Computed values

When P63/mmc V2AlC(0001) on Fm-3m HgF2(111) is calculated with r2SCAN+rVV10, the minimum distance across the interface d$_{min}$ is 2.06 Å and the interface dipole Δ is -1.30 eV.

We ran DFT (r2SCAN) on Sr4CaNb3O12 (Im-3m) and found that its reflectivity for light of wavelength 450 nm is 13 %, its reflectivity for light of wavelength 550 nm is 11 %, its reflectivity for light of wavelength 633 nm is 8 % and its reflectivity for light of wavelength 650 nm is 8 %.

When VW$_2$ (No. 69) is calculated with DFT (r2SCAN), the absorptive part of the interband relative permittivity at 0.5 eV is 44, the absorptive part of the interband relative permittivity at 0.75 eV is 31, the absorptive part of the interband relative permittivity at 1 eV is 30, the absorptive part of the interband relative permittivity at 1.25 eV is 33, the absorptive part of the interband relative permittivity at 1.5 eV is 32 and the absorptive part of the interband relative permittivity at 2 eV is 24.

When La$_2$Pt$_6$GaB (No. 107) is calculated with DFT (r2SCAN), the computed VBM–CBM gap is 0.00 eV.

We ran DFT (r2SCAN) on NbAu4 (I4/m) (-2.4% uniaxial strain along [001]) and found that its computed VBM–CBM gap is 0.00 eV.

We ran PET-OMAD-S (machine-learned potential) on ZrPd$_2$Zn (No. 194) and found that its elastic stiffness coefficient c$_{44}$ is 31.32 GPa, its highest Gamma-point phonon wavenumber of the calculated cell is 219.8 cm-1, its Hill-averaged Poisson ratio is 0.367, its aggregate compressional wave velocity V$_P$ is 4.642 km s⁻¹, its shear sound speed (polycrystalline) is 2.130 km s⁻¹ and its Debye temperature from elastic constants is 280.1 K.

When Pm-3m YAg(111) on P-3m1 ZrS2(0001) is calculated with r2SCAN+rVV10 with HSE06 band edges (remark: this method failed a lab check: a barrier's change between two metals on one substrate), the φ$_{Bn}$ is 0.26 eV and the φ$_{Bp}$ is 1.42 eV.

When ZrRhIrIn (No. 119) is calculated with DFT (r2SCAN), the electric field gradient V$_{zz}$ at Zr is -0.90 ×10²¹ V/m², the Zr-site field-gradient asymmetry parameter is 0.00, the magnitude of the Zr quadrupole coupling constant is 3.82 MHz, the highest nuclear quadrupole resonance frequency of zirconium is 1.14 MHz and the Rh-site field-gradient asymmetry parameter is 0.00.

We ran r2SCAN+rVV10 on C$_8$H$_7$O$_2$RbTe (No. 14) and found that its heat of formation is -0.26 eV per atom.

We ran r2SCAN+rVV10 on 2H-WSe$_2$ and found that its frequency-pressure slope of the highest phonon mode is 2.2 cm-1/GPa, its Grüneisen parameter of the highest-frequency mode is 0.28, its lowest Grüneisen parameter among modes from 50 cm-1 upward is 0.16 and its B$_0$ is 39 GPa. In the lab, it shows a bulk modulus of 72 GPa.

We ran DFT (r2SCAN) on Y$_6$SbP$_4$ (No. 63) and found that its Y 4d projected DOS at the Fermi level (states/eV per Y atom) is 0.56, its Sb 5s projected DOS at the Fermi level (states/eV per Sb atom) is 0.004, its Sb 5p projected DOS at the Fermi level (states/eV per Sb atom) is 0.050 and its P 3p projected DOS at the Fermi level (states/eV per P atom) is 0.052.

When a random substitutional alloy of GaTeS (25% S) (No. 194) is calculated with r2SCAN+rVV10, the heat of formation is -0.48 eV per atom.

When Ca$_2$In$_2$S$_5$ (No. 164) is calculated with HSE06+D3, the computed E$_g$ (direct) is 1.714 eV and the hole eff. mass (directional harmonic avg.) is 0.723 m_0.

When Pt$_2$AuAl (No. 123) is calculated with DFT-LDA (remark: doubtful), the average v$_F$ is 10.22 10⁵ m/s.

We ran DFT (r2SCAN) on AgAu$_4$ (No. 87) and found that its reflectivity for light of wavelength 450 nm is 42 %, its reflectivity for light of wavelength 550 nm is 69 %, its reflectivity for light of wavelength 633 nm is 92 % and its reflectivity for light of wavelength 650 nm is 93 %.

We ran DFT (r2SCAN) on Ca$_4$Au$_9$Al$_{13}$ (No. 187) and found that its real part of the dielectric function at 633 nm is -12 and its imaginary dielectric function ε$_2$(633 nm) is 12.